Simulation summary

Calculations on Ba1 O6 Pt1 W1 [P312, #149] with r²SCAN yield a shear modulus of 34.8 GPa, a Young's modulus of 93.4 GPa, a Poisson ratio of 0.34, a density of 7.34 g/cm³, a hydrostatic bulk modulus of 91.6 GPa and a universal anisotropy index of 0.94.
With r²SCAN, we obtain for ordered Mg4.5Zn0.5Ga [P4/mmm, #123] a shear modulus of 25.0 GPa, a Young's modulus of 63.8 GPa, a Poisson ratio of 0.27, a density of 2.94 g/cm³, a hydrostatic bulk modulus of 47.1 GPa and a universal anisotropy index of 0.27.
With r²SCAN, we obtain for Pd12GaBi3 [P4/mmm] a shear modulus of 39.8 GPa, a Young's modulus of 109 GPa, a Poisson ratio of 0.38, a density of 12.4 g/cm³, a hydrostatic bulk modulus of 148 GPa and a universal anisotropy index of 0.26.
Calculations on Nb1 Sb1 Zr1 [I4/mmm, #139] with r²SCAN yield a shear modulus of 42.8 GPa, a Young's modulus of 116 GPa, a Poisson ratio of 0.35, a density of 7.99 g/cm³, a hydrostatic bulk modulus of 132 GPa and a universal anisotropy index of 4.2.
Calculations on F6 Fe1 Li1 Rb2 [Fm-3m, #225] with r²SCAN yield a shear modulus of 23 GPa and a Young's modulus of 60 GPa.
Calculations on Co1 Mo1 O6 Sr2 [P21/c, #14] with r2SCAN+U yield a shear modulus of 64.0 GPa, a Young's modulus of 168 GPa, a Poisson ratio of 0.31, a density of 5.71 g/cm³, a hydrostatic bulk modulus of 147 GPa and a universal anisotropy index of 0.23.
With r²SCAN, we obtain for Be7 Ni1 [Fm-3m, #225] a shear modulus of 81 GPa and a Young's modulus of 204 GPa.
Calculations on Fe3 Ni8 [C2/m, #12] with r²SCAN yield a shear modulus of 96 GPa and a Young's modulus of 249 GPa.
With r2SCAN+rVV10, we obtain for rock-salt LuTe a shear modulus of 24 GPa and a Young's modulus of 66 GPa.
Calculations on B1 Bi1 O5 Si1 [P31, #144] with r²SCAN yield a shear modulus of 67 GPa and a Young's modulus of 172 GPa.
Calculations on Al5 Cu2 Zr1 [I4/mmm, #139] with r²SCAN yield a shear modulus of 79 GPa and a Young's modulus of 194 GPa.
With r²SCAN, we obtain for tri-alpha-PbO2-type ZnTa2O6 a shear modulus of 71.1 GPa, a Young's modulus of 189 GPa, a Poisson ratio of 0.33, a density of 8.53 g/cm³, a hydrostatic bulk modulus of 181 GPa and a universal anisotropy index of 0.26.